* Mn₄Pd₈MgZnBi₂ (C2/m): PBEsol unit cell volume 507.2 Å³, number of atoms in the cell 32
* 4H-Cu (P63/mmc): PBEsol unit cell volume (4 atoms) 45.43 Å³
* Al6As2PSb3 (P31m): PBEsol unit cell volume (12 atoms) 305.5 Å³, volume per atom 25.46 Å³
* MgPtP₂ (P3̄m1): r²SCAN+rVV10 unit cell volume 67.96 Å³, number of formula units Z 1, volume per atom 16.99 Å³